DFT results

[r²SCAN] KLi4Ag3F12 [Im-3, cubic]: cell volume per atom = 11.2 Å3/atom
[PBE0+SOC] MgIn2SnAs4 [I-42m, tetragonal]: computed smallest valence-to-conduction band gap at the same k-point = 1.342 eV, G_Hill = 27.88 GPa, VRH Young's modulus = 71.85 GPa, C11 = 81.23 GPa, C12 = 44.17 GPa, C13 = 44.58 GPa
[r²SCAN+rVV10 shifted to the HSE06 gap] Ag15Nb2V3S20 [P-42m, tetragonal]: computed absorption onset relative to the band gap = 0.39 eV, direct absorption edge (α = 10 μm⁻¹) = 2.55 eV, coefficient of direct absorption for 589 nm light = 0.13 per μm, photovoltaic efficiency limit of a 0.5 μm film from direct optical transitions = 15.6 %
[r²SCAN+U] La4Mo2O11 [P42/n]: average partial charge on lanthanum by Bader partitioning = 2.19 e, average partial charge on molybdenum by Bader partitioning = 2.50 e, average partial charge on oxygen by Bader partitioning = -1.25 e
[r²SCAN] Mg2HfIn4 [Cmmm, orthorhombic]: 400–700 nm absorption cross section per volume of a sphere in water in the small-particle limit = 14 μm²/μm³, 700–1350 nm absorption cross section per volume of a sphere in water in the small-particle limit = 4.2 μm²/μm³
[r²SCAN+rVV10] Rb2CePuSe4 [P2/m]: ΔE_hull = 0.0 meV atom⁻¹, cohesive energy (E_coh) = 4.49 eV per atom, mass per unit volume = 5.59 g/cc
[r²SCAN] C54-TiSi2(111)/Si(001) interface with interstitial Cl, sheet concentration of 1.12×10¹⁴ atoms/cm² (remark: another sort of site lies lower; a lone dopant may differ; an idealized interface; this method failed its lab check): interfacial segregation energy (Si bulk reference) = -2.83 eV, segregation energy from bulk C54-TiSi2 = -4.91 eV, dopant redistribution energy from Si bulk into C54-TiSi2 bulk = 2.08 eV, change in n-type Schottky barrier height (doped − undoped) = 0.05 eV
[r²SCAN] YZr2Pt9 [P4/mmm, tetragonal]: bare Drude plasma energy = 3.50 eV, lowest volume plasmon energy E_p = 12.87 eV, percentage of solar radiation absorbed by an opaque slab = 45 %, visible transmittance T_vis at a film thickness of 10 nm = 12 %, spectral extent of optical hyperbolicity = 0.00 eV, average interband ε₂ between 800 and 2500 nm = 13
[r²SCAN] Cr2AlGe3 [C2, monoclinic], (100) surface plane: surface energy σ = 0.91 J/m²
[r²SCAN+rVV10] Ge2SiAs3 [C2/m, monoclinic]: phonon contribution to the Helmholtz free energy (T = 50 K) = 37 meV atom⁻¹, phonon contribution to the Helmholtz free energy (T = 100 K) = 34 meV atom⁻¹, phonon contribution to the Helmholtz free energy (T = 200 K) = 17 meV atom⁻¹, phonon contribution to the Helmholtz free energy (T = 298 K) = -11 meV atom⁻¹, phonon contribution to the Helmholtz free energy (T = 600 K) = -136 meV atom⁻¹, phonon contribution to the Helmholtz free energy (T = 1000 K) = -361 meV atom⁻¹
[HSE06+SOC] C2H3KN8O2 [P-1, triclinic], holes (remark: The holes are so heavy that they may hop rather than move in bands, which the calculation assumes): Seebeck coefficient α for a doping density of 1e+18/cm³ at 900 K = 767 uV/K, Seebeck coefficient α for a doping density of 1e+19/cm³ at 900 K = 568 uV/K, Seebeck coefficient α for a doping density of 1e+20/cm³ at 900 K = 369 uV/K, Seebeck coefficient α for a doping density of 1e+21/cm³ at 900 K = 167 uV/K
[r²SCAN+U] Cs4NpBr7 [C2/m, monoclinic]: ΔE_hull = 51 meV atom⁻¹, mass per unit volume = 4.02 g/cc
[r²SCAN] BaCrSe2F [P21/m]: ΔE_hull = 31 meV atom⁻¹, cohesive energy (E_coh) = 4.42 eV per atom, mass per unit volume = 5.28 g/cc
[r²SCAN] Li3GaRh2O6 [C2/m, monoclinic]: ΔE_f = -1.69 eV per atom
[r²SCAN] Sr4Mg3Ga [P4/mmm, tetragonal]: density of states at the Fermi energy = 0.75 per eV per atom
[r²SCAN+rVV10] bismuth(III) azide (Bi(N3)3) [R-3, rhombohedral]: G = 14 GPa, Young modulus = 36 GPa
[r²SCAN+rVV10] BaGaAlSe4 [P4/nbm, tetragonal]: electron DOS effective mass = 0.35 m₀, effective density of states for electrons at T = 300 K = 5.1e+18 per cm³, energy difference between the first and second conduction bands = 1.75 eV, hole eff. mass = 1.1 m₀, hole density-of-states effective mass = 2.9 m₀, valence band effective density of states N_v at 300 K = 1.3e+20 per cm³
[r²SCAN] SmAgS2 [Pnma, orthorhombic]: G = 23 GPa, Young modulus = 61 GPa
[rigid-ion Morse (force field)] dicalcium germanate (Ca2GeO4) [Ama2, orthorhombic]: min. optical phonon freq. at Γ (imag. as negative) = 72.90 cm^-1
[r²SCAN+rVV10] La4Bi2AsP [P2/m, monoclinic]: DOS(E_F) (with SOC) = 0.15 per eV per atom
[r²SCAN+rVV10 shifted to the HSE06 gap] CaAg6Cl8 [P-3, trigonal]: RI (long-wavelength limit) = 1.98, high-frequency dielectric constant = 3.91, refractive index at 589 nm = 2.03, birefringence in the long-wavelength limit = 0.072, Δn at 589 nm = 0.082, Abbe value = 26
[r²SCAN] MgTiCuIn [P4mm, tetragonal]: bare Drude plasma energy = 4.13 eV, lowest principal unscreened plasma frequency = 3.48 eV, lowest volume plasmon energy E_p = 13.22 eV, percentage of solar radiation absorbed by an opaque slab = 43 %, visible transmittance T_vis at a film thickness of 10 nm = 18 %, spectral extent of optical hyperbolicity = 0.00 eV
[r²SCAN] CaMg3Zn2P4 [P-3m1]: computed electronic band gap = 1.55 eV
[r²SCAN+rVV10] Nb2SeS2 [P2_1/c, monoclinic]: ΔE_f = -1.27 eV per atom